DFT results

AuSnBi (space group F-43m) by rev-vdW-DF2 → unit-cell volume (Z = 4) 339.4 Å³
monoclinic Ni4SiPd3 (space group Pm, no. 6) by GGA-PBEsol → unit-cell volume 97.03 Å³, number of atoms in the cell 8, volume per atom 12.13 Å³
hexagonal TlInSe2 (thallium indium diselenide) (space group P6_3/mmc, no. 194) by r²SCAN+rVV10 → unit-cell volume 213.0 Å³, number of formula units Z 2
hexagonal AlW2ZrC2 (space group P6_3/mmc, no. 194) by GGA-PBEsol → unit-cell volume 154.5 Å³, number of formula units Z 2